When orthorhombic BaZnPtTe3 (space group Pmn2_1) is calculated with r²SCAN, the cell volume is 360.2 Å³ and the number of atoms in the cell is 12.

When monoclinic Ba3ScInN4 (space group C2/c) is calculated with r²SCAN+rVV10, the cell volume (144 atoms) is 3385 Å³ and the volume per atom is 23.51 Å³.

We ran r²SCAN+rVV10 on monoclinic LiGa5S8 (space group C2) and found that its cell volume is 579.3 Å³, its number of formula units Z is 2 and its volume per atom is 20.69 Å³.

We ran r²SCAN on cubic Pd8AlSi3 (space group Pm-3m) and found that its cell volume is 185.3 Å³, its number of formula units Z is 1 and its volume per atom is 15.44 Å³.

When orthorhombic KTaWO6 (space group Ima2) is calculated with r²SCAN+rVV10, the cell volume is 558.7 Å³ and the number of atoms in the cell is 36.

We ran r²SCAN+rVV10 on tetragonal Sr2Pd3Bi4 (space group I4/mmm) and found that its cell volume is 950.0 Å³ and its number of formula units Z is 4.

We ran LDA on WMoS3Se (space group P3m1) and found that its cell volume is 105.9 Å³ and its number of atoms in the cell is 6.

We ran optPBE-vdW on cubic CoIn (space group Pm-3m) and found that its cell volume (Z = 1) is 30.89 Å³.

When monoclinic Cs3Sc2PuTe6 (space group C2/m) is calculated with r²SCAN+rVV10, the cell volume (24 atoms) is 894.0 Å³.

When fcc rhodium metal is calculated with PBE, the cell volume (4 atoms) is 55.93 Å³.

When KSrMnI5 (space group C2/c) is calculated with r²SCAN+U+rVV10, the cell volume (32 atoms) is 1441 Å³.

When rhombohedral K2InBiI6 (space group R3) is calculated with HSE06, the cell volume (hexagonal axes) is 1447 Å³, the number of atoms in the cell is 30 and the volume per atom is 48.22 Å³.